When ScMoB3 in #63 is calculated with r²SCAN, the r2SCAN square-wire resistivity ρ (w = 8 nm, T = 300 K) is 37.9 μΩ-cm. When AcTcSi in #129 is calculated with r²SCAN, the r2SCAN square-wire resistivity ρ (w = 8 nm, T = 300 K) is 94.8 μΩ-cm. We ran r²SCAN on L12 zirconium trialuminide and found that its r2SCAN square-wire resistivity ρ (w = 8 nm, T = 300 K) is 21.8 μΩ-cm. We ran r²SCAN on V3BN in #63 and found that its r2SCAN square-wire resistivity ρ (w = 8 nm, T = 300 K) is 29.1 μΩ-cm. We ran r²SCAN on CaBeAl2Si in #107 and found that its r2SCAN square-wire resistivity ρ (w = 8 nm, T = 300 K) is 40.4 μΩ-cm. When LiCuSb in #216 is calculated with r²SCAN, the r2SCAN square-wire resistivity ρ (w = 8 nm, T = 300 K) is 19.5 μΩ-cm. When Sr2BeGa2Si in #187 is calculated with r²SCAN, the r2SCAN square-wire resistivity ρ (w = 8 nm, T = 300 K) is 52.1 μΩ-cm. We ran r²SCAN on SrCoSi in #129 and found that its r2SCAN square-wire resistivity ρ (w = 8 nm, T = 300 K) is 27.8 μΩ-cm. We ran r²SCAN on Mo3P2S2 in #160 and found that its r2SCAN square-wire resistivity ρ (w = 8 nm, T = 300 K) is 34.3 μΩ-cm. We ran r²SCAN on Hf2SnB3 in #187 and found that its r2SCAN square-wire resistivity ρ (w = 8 nm, T = 300 K) is 25.8 μΩ-cm. We ran r²SCAN on LaNi2Al4Si in #71 and found that its r2SCAN square-wire resistivity ρ (w = 8 nm, T = 300 K) is 34.0 μΩ-cm. When MgPd2Cd2 in I4/mmm is calculated with r²SCAN, the r2SCAN square-wire resistivity ρ (w = 8 nm, T = 300 K) is 18.0 μΩ-cm. When LaRhC2 in #38 is calculated with r²SCAN, the r2SCAN square-wire resistivity ρ (w = 8 nm, T = 300 K) is 127.7 μΩ-cm. When ZrTa2Tc2Ru in Cmmm is calculated with r²SCAN, the r2SCAN square-wire resistivity ρ (w = 8 nm, T = 300 K) is 19.2 μΩ-cm. When Ta2WMo in Fm-3m is calculated with r²SCAN, the r2SCAN square-wire resistivity ρ (w = 8 nm, T = 300 K) is 15.5 μΩ-cm. We ran r²SCAN on Li6Sb in R-3m and found that its r2SCAN square-wire resistivity ρ (w = 8 nm, T = 300 K) is 44.2 μΩ-cm. We ran r²SCAN on Pt4ZnAlSi in #123 and found that its r2SCAN square-wire resistivity ρ (w = 8 nm, T = 300 K) is 11.7 μΩ-cm. We ran r²SCAN on Sc2TcCu in #123 and found that its r2SCAN square-wire resistivity ρ (w = 8 nm, T = 300 K) is 16.7 μΩ-cm. When Nb2N3 in #115 is calculated with r²SCAN, the r2SCAN square-wire resistivity ρ (w = 8 nm, T = 300 K) is 62.3 μΩ-cm. We ran r²SCAN on MgRh2Sn in #225 and found that its r2SCAN square-wire resistivity ρ (w = 8 nm, T = 300 K) is 39.6 μΩ-cm. We ran r²SCAN on BaZn2GeSi in #107 and found that its r2SCAN square-wire resistivity ρ (w = 8 nm, T = 300 K) is 60.8 μΩ-cm. When NiPtCuGa in #129 is calculated with r²SCAN, the r2SCAN square-wire resistivity ρ (w = 8 nm, T = 300 K) is 15.3 μΩ-cm. We ran r²SCAN on D022 TaNi3 in I4/mmm and found that its r2SCAN square-wire resistivity ρ (w = 8 nm, T = 300 K) is 19.6 μΩ-cm. When MAX-phase Ti2GaC is calculated with r²SCAN, the r2SCAN square-wire resistivity ρ (w = 8 nm, T = 300 K) is 19.3 μΩ-cm.